When holes in C18H15AgN4O4 (P-1) is calculated with HSE06 + SOC (remark: The holes are so heavy that they may hop rather than move in bands, which the calculation assumes), the Seebeck coefficient at 900 K and a carrier concentration of 1e+18 cm⁻³ is 733 uV/K, the Seebeck coefficient at 900 K and a carrier concentration of 1e+19 cm⁻³ is 535 uV/K, the Seebeck coefficient at 900 K and a carrier concentration of 1e+20 cm⁻³ is 335 uV/K and the Seebeck coefficient at 900 K and a carrier concentration of 1e+21 cm⁻³ is 126 uV/K.
When hole transport in SrAg₄Sb₂ (R3̄m, #166) is calculated with HSE06 + SOC, the Seebeck coefficient at 900 K and a carrier concentration of 1e+18 cm⁻³ is -34 uV/K, the Seebeck coefficient at 900 K and a carrier concentration of 1e+19 cm⁻³ is -34 uV/K, the Seebeck coefficient at 900 K and a carrier concentration of 1e+20 cm⁻³ is -31 uV/K and the Seebeck coefficient at 900 K and a carrier concentration of 1e+21 cm⁻³ is 20 uV/K.
When CB electrons in CdGa₄As₄S (R3m, #160) is calculated with HSE06 + SOC, the Seebeck coefficient at 900 K and a carrier concentration of 1e+18 cm⁻³ is -323 uV/K, the Seebeck coefficient at 900 K and a carrier concentration of 1e+19 cm⁻³ is -157 uV/K and the Seebeck coefficient at 900 K and a carrier concentration of 1e+20 cm⁻³ is -104 uV/K.
We ran r2SCAN + SOC on CB electrons in Ba₂Y₂O₅ (C2/m, #12) and found that its Seebeck coefficient at 900 K and a carrier concentration of 1e+18 cm⁻³ is -658 uV/K, its Seebeck coefficient at 900 K and a carrier concentration of 1e+19 cm⁻³ is -461 uV/K, its Seebeck coefficient at 900 K and a carrier concentration of 1e+20 cm⁻³ is -267 uV/K and its Seebeck coefficient at 900 K and a carrier concentration of 1e+21 cm⁻³ is -103 uV/K.
We ran HSE06 + SOC on CB electrons in paratellurite (TeO₂) and found that its Seebeck coefficient at 900 K and a carrier concentration of 1e+18 cm⁻³ is -771 uV/K, its Seebeck coefficient at 900 K and a carrier concentration of 1e+19 cm⁻³ is -573 uV/K, its Seebeck coefficient at 900 K and a carrier concentration of 1e+20 cm⁻³ is -375 uV/K and its Seebeck coefficient at 900 K and a carrier concentration of 1e+21 cm⁻³ is -180 uV/K.
When CB electrons in Cs₂Pt₃S₄ (Fmmm, #69) is calculated with HSE06 + SOC, the Seebeck coefficient at 900 K and a carrier concentration of 1e+18 cm⁻³ is -772 uV/K, the Seebeck coefficient at 900 K and a carrier concentration of 1e+19 cm⁻³ is -574 uV/K, the Seebeck coefficient at 900 K and a carrier concentration of 1e+20 cm⁻³ is -376 uV/K and the Seebeck coefficient at 900 K and a carrier concentration of 1e+21 cm⁻³ is -177 uV/K.
When hole transport in LiNbO3-type PbZnO₃ (R3c, #161) is calculated with HSE06 + SOC, the Seebeck coefficient at 900 K and a carrier concentration of 1e+18 cm⁻³ is 617 uV/K, the Seebeck coefficient at 900 K and a carrier concentration of 1e+19 cm⁻³ is 665 uV/K, the Seebeck coefficient at 900 K and a carrier concentration of 1e+20 cm⁻³ is 469 uV/K and the Seebeck coefficient at 900 K and a carrier concentration of 1e+21 cm⁻³ is 273 uV/K.
We ran r2SCAN + SOC on holes in SrAg2O2 (I41/amd) and found that its Seebeck coefficient at 900 K and a carrier concentration of 1e+18 cm⁻³ is 769 uV/K, its Seebeck coefficient at 900 K and a carrier concentration of 1e+19 cm⁻³ is 571 uV/K, its Seebeck coefficient at 900 K and a carrier concentration of 1e+20 cm⁻³ is 374 uV/K and its Seebeck coefficient at 900 K and a carrier concentration of 1e+21 cm⁻³ is 186 uV/K.
When CB electrons in BaPtSi (P2₁3, #198) is calculated with HSE06 + SOC, the Seebeck coefficient at 900 K and a carrier concentration of 1e+18 cm⁻³ is 16 uV/K, the Seebeck coefficient at 900 K and a carrier concentration of 1e+19 cm⁻³ is 16 uV/K, the Seebeck coefficient at 900 K and a carrier concentration of 1e+20 cm⁻³ is 16 uV/K and the Seebeck coefficient at 900 K and a carrier concentration of 1e+21 cm⁻³ is 7 uV/K.
We ran r2SCAN + SOC on CB electrons in BaZnSn (P6₃/mmc, #194) (remark: The undoped crystal's own electrons and holes change the coefficient by 10 μV/K or more up to 10²¹ per cm³ at 300 K, up to 10²¹ at 600 K and up to 10²¹ at 900 K, and the second set's often at heavier doping and lower temperature too. Those values hang on the overlap, and on giving electrons and holes the same relaxation time. r2SCAN can close a real gap) and found that its Seebeck coefficient at 900 K and a carrier concentration of 1e+19 cm⁻³ is -10 uV/K, its Seebeck coefficient at 900 K and a carrier concentration of 1e+20 cm⁻³ is -14 uV/K and its Seebeck coefficient at 900 K and a carrier concentration of 1e+21 cm⁻³ is -42 uV/K.
When hole transport in Sr₆N₂Te₃ (I4/mmm, #139) is calculated with HSE06 + SOC, the Seebeck coefficient at 900 K and a carrier concentration of 1e+18 cm⁻³ is 765 uV/K, the Seebeck coefficient at 900 K and a carrier concentration of 1e+19 cm⁻³ is 568 uV/K, the Seebeck coefficient at 900 K and a carrier concentration of 1e+20 cm⁻³ is 371 uV/K and the Seebeck coefficient at 900 K and a carrier concentration of 1e+21 cm⁻³ is 188 uV/K.
When hole transport in NiRhP (P4/nmm, #129) is calculated with r2SCAN + SOC (remark: The undoped crystal's own electrons and holes change the coefficient by 10 μV/K or more up to 10²¹ per cm³ at 300 K, up to 10²¹ at 600 K and up to 10²¹ at 900 K, and the second set's often at heavier doping and lower temperature too. Those values, of which some even have their sign reversed, hang on the overlap, and on giving electrons and holes the same relaxation time. r2SCAN can close a real gap), the Seebeck coefficient at 900 K and a carrier concentration of 1e+18 cm⁻³ is -16 uV/K, the Seebeck coefficient at 900 K and a carrier concentration of 1e+19 cm⁻³ is -15 uV/K, the Seebeck coefficient at 900 K and a carrier concentration of 1e+20 cm⁻³ is -15 uV/K and the Seebeck coefficient at 900 K and a carrier concentration of 1e+21 cm⁻³ is -13 uV/K.
We ran r2SCAN + SOC on CB electrons in Ag₄(SO₄)Te (P2₁3, #198) and found that its Seebeck coefficient at 900 K and a carrier concentration of 1e+18 cm⁻³ is -502 uV/K, its Seebeck coefficient at 900 K and a carrier concentration of 1e+19 cm⁻³ is -308 uV/K and its Seebeck coefficient at 900 K and a carrier concentration of 1e+20 cm⁻³ is -134 uV/K.
We ran HSE06 + SOC on hole transport in RbYTe₂ (P6₃/mmc, #194) and found that its Seebeck coefficient at 900 K and a carrier concentration of 1e+18 cm⁻³ is 578 uV/K, its Seebeck coefficient at 900 K and a carrier concentration of 1e+19 cm⁻³ is 381 uV/K, its Seebeck coefficient at 900 K and a carrier concentration of 1e+20 cm⁻³ is 191 uV/K and its Seebeck coefficient at 900 K and a carrier concentration of 1e+21 cm⁻³ is 73 uV/K.
When hole transport in K₃Nb(O₂)₄ (I4̄2m, #121) is calculated with r2SCAN + SOC (remark: The holes are so heavy that they may hop rather than move in bands, which the calculation assumes), the Seebeck coefficient at 900 K and a carrier concentration of 1e+18 cm⁻³ is 827 uV/K, the Seebeck coefficient at 900 K and a carrier concentration of 1e+19 cm⁻³ is 628 uV/K, the Seebeck coefficient at 900 K and a carrier concentration of 1e+20 cm⁻³ is 430 uV/K and the Seebeck coefficient at 900 K and a carrier concentration of 1e+21 cm⁻³ is 230 uV/K.
We ran r2SCAN + SOC on hole transport in TaSb₂ (C2/m, #12) (remark: The undoped crystal's own electrons and holes change the coefficient by 10 μV/K or more up to 10²⁰ per cm³ at 300 K, up to 10²¹ at 600 K and up to 10²¹ at 900 K, and the second set's often at heavier doping and lower temperature too. Those values, of which some even have their sign reversed, hang on the overlap, and on giving electrons and holes the same relaxation time. HSE06 gives these bands no gap) and found that its Seebeck coefficient at 900 K and a carrier concentration of 1e+18 cm⁻³ is -26 uV/K, its Seebeck coefficient at 900 K and a carrier concentration of 1e+19 cm⁻³ is -25 uV/K, its Seebeck coefficient at 900 K and a carrier concentration of 1e+20 cm⁻³ is -18 uV/K and its Seebeck coefficient at 900 K and a carrier concentration of 1e+21 cm⁻³ is 45 uV/K.
When CB electrons in C₄H₁₂CaO₁₀ (P1̄, #2) is calculated with r2SCAN + SOC (remark: The electrons are so heavy that they may hop rather than move in bands, which the calculation assumes), the Seebeck coefficient at 900 K and a carrier concentration of 1e+18 cm⁻³ is -772 uV/K, the Seebeck coefficient at 900 K and a carrier concentration of 1e+19 cm⁻³ is -574 uV/K, the Seebeck coefficient at 900 K and a carrier concentration of 1e+20 cm⁻³ is -375 uV/K and the Seebeck coefficient at 900 K and a carrier concentration of 1e+21 cm⁻³ is -174 uV/K.
We ran HSE06 + SOC on CB electrons in KTaB₂O₆ (Pmn2₁, #31) and found that its Seebeck coefficient at 900 K and a carrier concentration of 1e+18 cm⁻³ is -704 uV/K, its Seebeck coefficient at 900 K and a carrier concentration of 1e+19 cm⁻³ is -506 uV/K, its Seebeck coefficient at 900 K and a carrier concentration of 1e+20 cm⁻³ is -311 uV/K and its Seebeck coefficient at 900 K and a carrier concentration of 1e+21 cm⁻³ is -137 uV/K.
We ran HSE06 + SOC on CB electrons in cubic ZrV₂O₇ (Pa3̄, #205) and found that its Seebeck coefficient at 900 K and a carrier concentration of 1e+18 cm⁻³ is -715 uV/K, its Seebeck coefficient at 900 K and a carrier concentration of 1e+19 cm⁻³ is -516 uV/K, its Seebeck coefficient at 900 K and a carrier concentration of 1e+20 cm⁻³ is -320 uV/K and its Seebeck coefficient at 900 K and a carrier concentration of 1e+21 cm⁻³ is -138 uV/K.
When CB electrons in monoclinic K₃YF₆ is calculated with r2SCAN + SOC, the Seebeck coefficient at 900 K and a carrier concentration of 1e+18 cm⁻³ is -567 uV/K, the Seebeck coefficient at 900 K and a carrier concentration of 1e+19 cm⁻³ is -370 uV/K and the Seebeck coefficient at 900 K and a carrier concentration of 1e+20 cm⁻³ is -183 uV/K.
We ran r2SCAN + SOC on hole transport in Be₂PN₃ (Cmc2₁, #36) and found that its Seebeck coefficient at 900 K and a carrier concentration of 1e+18 cm⁻³ is 755 uV/K, its Seebeck coefficient at 900 K and a carrier concentration of 1e+19 cm⁻³ is 557 uV/K, its Seebeck coefficient at 900 K and a carrier concentration of 1e+20 cm⁻³ is 362 uV/K and its Seebeck coefficient at 900 K and a carrier concentration of 1e+21 cm⁻³ is 196 uV/K.
When hole transport in Ti₃Ni₄Sb₄ (I4̄2m, #121) is calculated with HSE06 + SOC, the Seebeck coefficient at 900 K and a carrier concentration of 1e+18 cm⁻³ is 73 uV/K, the Seebeck coefficient at 900 K and a carrier concentration of 1e+19 cm⁻³ is 490 uV/K, the Seebeck coefficient at 900 K and a carrier concentration of 1e+20 cm⁻³ is 367 uV/K and the Seebeck coefficient at 900 K and a carrier concentration of 1e+21 cm⁻³ is 186 uV/K.
We ran HSE06 + SOC on CB electrons in Ca₄P₂Te (I4̄2d, #122) and found that its Seebeck coefficient at 900 K and a carrier concentration of 1e+18 cm⁻³ is -811 uV/K, its Seebeck coefficient at 900 K and a carrier concentration of 1e+19 cm⁻³ is -612 uV/K, its Seebeck coefficient at 900 K and a carrier concentration of 1e+20 cm⁻³ is -414 uV/K and its Seebeck coefficient at 900 K and a carrier concentration of 1e+21 cm⁻³ is -220 uV/K.
We ran r2SCAN + SOC on CB electrons in SrBiF₅ (C2/c, #15) and found that its Seebeck coefficient at 900 K and a carrier concentration of 1e+18 cm⁻³ is -806 uV/K, its Seebeck coefficient at 900 K and a carrier concentration of 1e+19 cm⁻³ is -608 uV/K, its Seebeck coefficient at 900 K and a carrier concentration of 1e+20 cm⁻³ is -409 uV/K and its Seebeck coefficient at 900 K and a carrier concentration of 1e+21 cm⁻³ is -213 uV/K.